First-principles data

- KSbTeO6 (P-6c2): r2SCAN+rVV10 unit cell volume 279.4 Å³, number of atoms in the cell 18
- MoRuV6 (P4/mmm, #123): PET-OMAD-S (machine-learned potential) unit cell volume (8 atoms) 105.4 Å³
- In7P2As4Sb (R3m): GFN1-xTB (tight binding) unit cell volume (hexagonal axes) 1193 Å³, number of atoms in the cell 42
- geikielite (MgO3Ti): GGA-PBEsol unit cell volume (hexagonal axes, Z = 6) 307.2 Å³
- GdRh2Pb (Fm-3m): r²SCAN unit cell volume (16 atoms) 304.8 Å³
- Cu3Ni2SbO6 (C2/m): r2SCAN+U unit cell volume (Z = 2) 279.8 Å³, volume per atom 11.66 Å³
- Co2Ge4Ni2Ti3Zr (Pm, #6): HSE unit cell volume (12 atoms) 167.8 Å³
- Cr7O12Sr (Im-3, #204): MACE-MPA-0 (machine-learned potential) unit cell volume 420.0 Å³, number of atoms in the cell 40
- AgI4Li3 (Pmm2, #25): GGA-PBEsol unit cell volume 257.1 Å³, number of formula units Z 1, volume per atom 32.14 Å³
- B4BaHfLa2O12 (P-1, #2): r²SCAN unit cell volume 524.4 Å³, number of atoms in the cell 40, volume per atom 13.11 Å³
- HgMg3Sr4 (Im-3m, #229): r²SCAN unit cell volume (16 atoms) 563.7 Å³
- VSe (P63/mmc): SevenNet-l3i5 (machine-learned potential) (remark: not the ground state) unit cell volume 71.01 Å³, number of formula units Z 2
- lakargiite (CaO3Zr): vdW-DF3-opt2 unit cell volume 257.0 Å³, number of formula units Z 4, volume per atom 12.85 Å³
- WCo2Ni (P4/mmm): MACE-MPA-0 (machine-learned potential) unit cell volume (4 atoms) 46.71 Å³, volume per atom 11.68 Å³
- AlGa2Se3 (P-1, #2): DFT-LDA unit cell volume 284.1 Å³, number of formula units Z 2, volume per atom 23.68 Å³
- Cu2IrSc4Zn (R-3m, #166): PET-OMAD-S (machine-learned potential) unit cell volume (hexagonal axes) 403.3 Å³, number of atoms in the cell 24